DFT results

Compound & Symmetry & Method & Result \\
\hline
GeSi2 & P3m1 & PET-OMat-S (machine-learned potential) & unit cell volume 128.4 Å³; number of atoms in the cell 6 \\
SrAsH & #160 & DFT-HSE06 & unit cell volume (hexagonal axes, Z = 3) 201.2 Å³; volume per atom 22.36 Å³ \\
CaTiSe$_3$ & #221 & DFT-PBEsol & unit cell volume (5 atoms) 119.4 Å³ \\
ZrIrP & #189 & DFT-r2SCAN & unit cell volume 139.2 Å³; number of atoms in the cell 9 \\
ZnHg$_3$Se$_4$ & #38 & DFT-PBEsol & unit cell volume 457.2 Å³; number of atoms in the cell 16 \\
Cd$_5$ZnSTe$_5$ & #156 & DFT-r2SCAN & unit cell volume (Z = 1) 388.8 Å³; volume per atom 32.40 Å³ \\
Ag$_2$CuAl & #123 & PET-OMAD-S (machine-learned potential) & unit cell volume 59.37 Å³; number of formula units Z 1 \\
VP4 & C2/c & DFT-r2SCAN & unit cell volume 331.2 Å³; number of atoms in the cell 20 \\
PbSbO3 & Pm-3m & DFT (LDA) & unit cell volume (Z = 1) 72.67 Å³; volume per atom 14.53 Å³ \\
NaMo$_2$S$_4$ & #12 & DFT-PBEsol & unit cell volume (14 atoms) 262.6 Å³ \\
Hf$_2$VSi$_2$ & #127 & DFT-r2SCAN & unit cell volume 164.6 Å³; number of formula units Z 2 \\
Ir3PtSn8 & Pm-3m & MS1 & unit cell volume 256.1 Å³; number of atoms in the cell 12 \\